{"formula": "SrLaSe3", "sg": "P21/c", "xc": "r²SCAN+rVV10", "cell volume V (20 atoms) [Å³]": 553.2, "volume per atom [Å³]": 27.66}
{"formula": "GaSiO2", "sg": "C2", "xc": "DFT-r2SCAN", "conventional cell volume [Å³]": 2467, "number of formula units Z": 40, "volume per atom [Å³]": 15.42}
{"formula": "Cs2H2FCl3", "sg": "Fmm2", "xc": "DFT-HSE06", "cell volume (32 atoms) [Å³]": 933.7}
{"formula": "CsSb2F7", "sg": "C2/c", "xc": "DFT-r2SCAN", "unit cell volume [Å³]": 732.4, "number of formula units Z": 4}
{"formula": "Ca2SbTaO6", "sg": "I4/m", "xc": "DFT-PBE", "volume of the conventional unit cell (Z = 2) [Å³]": 279.4}
{"formula": "zincblende BeTe", "xc": "PET-OMAD-S (machine-learned potential)", "conventional cell volume (Z = 4) [Å³]": 177.1}
{"formula": "FeCo5Pt2", "sg": "P4/mmm", "xc": "DFT-r2SCAN", "unit-cell volume [Å³]": 98.32, "number of atoms in the cell": 8}
{"formula": "Ta2Si", "sg": "I4/mcm", "xc": "SevenNet-l3i5 (machine-learned potential)", "unit cell volume (12 atoms) [Å³]": 195.2}
{"formula": "Cd2InN (cadmium indium nitride)", "sg": "Cmcm", "xc": "DFT (LDA)", "remark": "doubtful: it relaxed to a cell whose proportions differ from the given one's by over 8%", "unit cell volume (Z = 4) [Å³]": 290.9}
{"formula": "Er3Co3Hg intermetallic", "sg": "Cmcm", "xc": "DFT-PBE", "cell volume [Å³]": 540.7, "number of formula units Z": 4, "volume per atom [Å³]": 19.31}
{"formula": "PrZn intermetallic", "sg": "Cmcm", "xc": "DFT-PBE", "conventional cell volume (8 atoms) [Å³]": 207.7}
{"formula": "Li2InGaSe4 (lithium indium gallium selenide)", "sg": "I-4", "xc": "PET-OMat-S (machine-learned potential)", "unit cell volume [Å³]": 408.7, "number of formula units Z": 2}
{"formula": "GaAsSiS", "sg": "P3m1", "xc": "HSE06+D3(BJ)", "unit cell volume (4 atoms) [Å³]": 85.01}
{"formula": "PdGa2S4 (palladium gallium sulfide)", "sg": "P21/c", "xc": "r²SCAN+rVV10", "conventional cell volume (14 atoms) [Å³]": 292.2, "volume per atom [Å³]": 20.87}
{"formula": "inverse spinel NiFe2O4", "sg": "Imma", "xc": "PBE+U", "unit cell volume [Å³]": 302.4, "number of formula units Z": 4, "volume per atom [Å³]": 10.80}
{"formula": "hexagonal Rb2MnF6", "xc": "DFT-PBE", "unit-cell volume (18 atoms) [Å³]": 316.3, "volume per atom [Å³]": 17.57}
{"formula": "ZrSeTe", "sg": "C2/m", "xc": "rVV10", "volume of the conventional unit cell [Å³]": 347.5, "number of atoms in the cell": 12, "volume per atom [Å³]": 28.96}
{"formula": "CaZn3Au4 intermetallic", "sg": "P4/mmm", "xc": "PET-MAD-S 1.6 (machine-learned potential)", "cell volume [Å³]": 140.8, "number of formula units Z": 1}
{"formula": "Ga2S5 (gallium sulfide)", "sg": "I4/m", "xc": "DFT-PBEsol", "cell volume (14 atoms) [Å³]": 284.1}
{"formula": "ThOBr2", "sg": "P63/mmc", "xc": "DFT-r2SCAN", "unit cell volume [Å³]": 211.0, "number of formula units Z": 2}
{"formula": "ZrNbP", "sg": "P-62m", "xc": "DFT-r2SCAN", "unit cell volume [Å³]": 153.5, "number of atoms in the cell": 9}
{"formula": "Ni3Ga", "sg": "I4/mmm", "xc": "DFT-PBEsol", "cell volume V [Å³]": 87.89, "number of atoms in the cell": 8}
{"formula": "HgMg4S5 (mercury magnesium sulfide)", "sg": "I-4", "xc": "DFT-HSE06", "unit cell volume [Å³]": 464.7, "number of formula units Z": 2, "volume per atom [Å³]": 23.24}
{"formula": "Li3PSe4", "sg": "I-42m", "xc": "PET-OMAD-S (machine-learned potential)", "volume of the conventional unit cell (16 atoms) [Å³]": 358.9}
{"formula": "Cs2CoH5 (cesium cobalt hydride)", "sg": "Fmm2", "xc": "DFT-r2SCAN", "volume of the conventional unit cell [Å³]": 688.3, "number of atoms in the cell": 32}
{"formula": "Cu2PBr", "sg": "P-6m2", "xc": "rev-vdW-DF2", "unit-cell volume (Z = 3) [Å³]": 248.7, "volume per atom [Å³]": 20.73}
{"formula": "LaRhSi3", "sg": "Fmm2", "xc": "DFT-PBEsol", "unit cell volume [Å³]": 352.0, "number of atoms in the cell": 20}
{"formula": "Y4ZnAl intermetallic", "sg": "P4/mmm", "xc": "DFT-r2SCAN", "cell volume [Å³]": 160.3, "number of atoms in the cell": 6}
{"formula": "MnPdNi", "sg": "P-6m2", "xc": "DFT-HSE06", "unit cell volume (Z = 1) [Å³]": 42.21, "volume per atom [Å³]": 14.07}
{"formula": "K3SbTe4", "sg": "R3c", "xc": "MACE-MPA-0 (machine-learned potential)", "remark": "doubtful", "conventional cell volume (hexagonal axes) [Å³]": 2002, "number of atoms in the cell": 48}
{"formula": "In3BP4", "sg": "Pm", "xc": "DFT-PBE", "unit-cell volume [Å³]": 177.3, "number of formula units Z": 1}
{"formula": "Ni6BBi2", "sg": "Fm-3m", "xc": "rev-vdW-DF2", "volume of the conventional unit cell [Å³]": 475.7, "number of atoms in the cell": 36, "volume per atom [Å³]": 13.21}